First-principles data

crystal & symmetry & functional & result \\
\hline
La$_2$SiBr$_2$ & C2/m, no. 12 & r2SCAN+D3(BJ) & unit-cell volume (Z = 2) 333.3 Å³ \\
Mn2SiN3 & Cmc21 & r²SCAN & unit cell volume 257.5 Å³; number of atoms in the cell 24; volume per atom 10.73 Å³ \\